Crystal	Symmetry	Case	Method	Remark	Result
Sr2Fe3SbP6O24	R3	-	r²SCAN+U shifted to the HSE06 gap	-	ordinary refractive index at 589 nm 1.75; refractive index along the c axis at 589 nm 1.78
BaSbAs	P21/m	-	LAK	doubtful	electronic density of states near the Fermi level (within about 0.2 eV) 0.282 states/eV per atom
Sc3YSe6	P2_1/m	Br on the Se site (Br_{Se}), site 2e at 0.45 0.25 0.11, in the growth that favours it most	r²SCAN with HSE06 band edges	-	defect formation energy at the valence band maximum (q = +1) -1.16 eV; defect formation energy at the valence band maximum (q = 0) -0.02 eV
Cr4Sc2Si5	Ibam	(101) surface, outermost layer Si, subsurface Sc	r²SCAN	-	work function 4.0 eV
CuSrCs2Cl6	I4/mmm	-	r²SCAN+rVV10	-	splitting between the top valence band and the next same-spin band 0.36 eV
CrB-type NiHf	-	-	r²SCAN	-	electron–phonon coupling constant λ 0.37; relative contribution of the three lowest phonon branches to λ 52 %; superconducting transition temperature 0.00 K; anisotropic T_c 0.18 K; renormalized Sommerfeld coefficient γ_0(1 + λ_ep) 3.4 mJ/(K² mol of formula units); total DOS at the Fermi level (both spins) 0.53 per eV per atom
hexagonal diamond Si	-	conduction-band electrons	r²SCAN + spin-orbit coupling	The undoped crystal's own electrons and holes change the coefficient by 10 μV/K or more up to 10¹⁸ per cm³ at 600 K and up to 10¹⁹ at 900 K, and the second set's often at heavier doping and lower temperature too. Those values hang on the gap, and on giving electrons and holes the same relaxation time. r2SCAN usually makes a gap too narrow. HSE06 gives these bands a gap of 0.95 eV	Seebeck coefficient (1e+18 cm⁻³ doping, 300 K) -502 μV K⁻¹; Seebeck coefficient (1e+19 cm⁻³ doping, 300 K) -306 μV K⁻¹; Seebeck coefficient (1e+20 cm⁻³ doping, 300 K) -132 μV K⁻¹; Seebeck coefficient (1e+21 cm⁻³ doping, 300 K) -55 μV K⁻¹
Sn2PdLa	Cmcm	(131) surface, outermost layer Pd, subsurface Sn	r²SCAN	-	direction-averaged surface stress (tensile positive) 0.9 N/m
Ga4ZnCu3La2	P-4m2	-	r²SCAN	-	Zn 3d PDOS per atom integrated over occupied states 9.9; occupied Zn 3d band centre relative to E_F -7.38 eV; Ga 4s PDOS per atom integrated over occupied states 1.3; occupied Ga 4s band centre relative to E_F -6.28 eV; Ga 4p PDOS per atom integrated over occupied states 2.5; occupied Ga 4p band centre relative to E_F -2.47 eV
Nb2BaLiO6F	I-4m2	-	r²SCAN	-	magnitude of the Ba quadrupole coupling constant 26.3 MHz; highest Ba NQR frequency 13.1 MHz; Nb-site V_zz 9.13 ×10²¹ V/m²; asymmetry parameter of the electric field gradient at Nb 0.04; magnitude of the Nb quadrupole coupling constant 70.6 MHz; highest Nb NQR frequency 11.8 MHz
GaAg3Sr	I4mm	-	GGA-PBEsol	-	V/N 22 A^3/atom
PtRb2As2	Cmcm	-	r²SCAN+rVV10	-	energy separation between the two highest valence bands 0.71 eV
ordered WSi0.5Ge0.5	P2/m	on the lattice of Ti2SiGe	N12	doubtful: a control may not isolate what it is meant to, or may not be quite as described	electronic density of states near the Fermi level (within about 0.2 eV) 0.803 states/eV per atom; average band velocity magnitude at E_F 4.512 10⁵ m/s
Sr2Mn(BO3)2	R-3m	-	r²SCAN+U	-	magnitude of the Mn quadrupole coupling constant 14.3 MHz; highest Mn NQR frequency 4.30 MHz; B-site V_zz 2.70 ×10²¹ V/m²; asymmetry parameter of the electric field gradient at B 0.00; magnitude of the B quadrupole coupling constant 2.65 MHz; highest B NQR frequency 1.33 MHz
BaDy2PdO5	P4/mbm	Pd vacancy	r²SCAN with HSE06 band edges	further charges may be stable	ZPL (e⁻ capture at q = -1) 3.08 eV; d_FC (electron capture, initial charge state -1) 1.03 eV; average vibrational quantum for electron capture by a centre of charge -1 59 meV; HR factor S, lower limit (e⁻ capture, charge state -1) 17.5; classical barrier for nonradiative electron capture in the -1 charge state 1.02 eV; free-to-bound emission peak (radiative electron capture, initial q = -1) 2.05 eV
RhSrKH6	F-43m	+3% biaxial strain in the (110) plane	PET-OMAD-S (machine-learned potential)	-	V/N 13 A^3/atom
RuO2	I4/m	-	HSE	-	calculated direct band gap 1.05 eV
K2TiTeO6	Fm-3m	-	r²SCAN+D3(BJ)	-	effective mass of electrons 0.44 mₑ
Ag2Ba3N	C2/c	-	r²SCAN	-	plasma frequency 1.56 eV; root mean square (RMS) electron velocity on the Fermi surface 2.75 ×10⁵ m/s; interconnect figure of merit ρλ 58.9 ×10⁻¹⁶ Ω m²; min. plasma freq. 1.29 eV; maximum Drude plasma frequency 1.85 eV; ρ_0λ along the best axis 40.7 ×10⁻¹⁶ Ω m²
AlZnCaSr	F-43m	-	r²SCAN	-	N(E_F) 0.61 per eV per atom
DyKS2	R-3m	-	r²SCAN+rVV10 shifted to the HSE06 gap	4f levels left out	lowest photon energy with direct absorption coefficient α_dir ≥ 1 μm⁻¹ 3.97 eV; calculated onset energy in excess of the band gap E_g 0.76 eV; lowest photon energy with direct absorption coefficient α_dir ≥ 10 μm⁻¹ 4.05 eV; α_dir(589 nm) 0.00 per μm; ideal solar cell efficiency η (thickness L = 0.5 μm, direct absorption) 0.0 %
NbTa2Ti2C5	R3m	-	r²SCAN	-	N(E_F) 0.29 per eV per atom
Ca2SiO4	P-3m1	(10-10) surface	r²SCAN	-	E_surf 0.4 J m-2
Hf5Cu3	P4/mmm	-	r²SCAN	-	R at λ = 450 nm 53 %; R at λ = 550 nm 52 %; R at λ = 633 nm 47 %; R at λ = 650 nm 49 %